DFT results

We ran SG4 on trigonal Zn₂ZrN₂ in P-3m1, no. 164 and found that its lowest optical-branch frequency at the BZ center (negative for an imaginary mode) is 64.26 cm⁻¹.